Calculated properties

| formula | space group | functional | result |
|---|---|---|---|
| tetragonal CuAl₂ (101)/antifluorite Rh₂P (100) interface, coincidence cell 2 | - | r²SCAN+rVV10 | work of separation (WoS) 4.83 J m⁻²; closest atomic contact across the interface 2.39 Å; Φ(CuAl₂) − Φ(Rh₂P) -0.143 eV |
| IrSn₂Y₂ | C2/m, No. 12 | r2SCAN meta-GGA | stiffness coefficient c46 4.4 GPa |
| CaF₈Li₂Np | C2, No. 5 | r2SCAN meta-GGA | convex hull distance ΔE_hull 0.0 meV per atom; E_coh per atom 5.20 eV atom⁻¹; density ρ 4.98 g cm⁻³; energy of formation including the spin-orbit interaction -3.809 eV atom⁻¹ |
| AgIn₆Sr | P4/mmm, No. 123 | r2SCAN meta-GGA | spectral reflectance R(λ) at 450 nm 69 %; spectral reflectance R(λ) at 550 nm 64 %; spectral reflectance R(λ) at 633 nm 65 %; spectral reflectance R(λ) at 650 nm 65 % |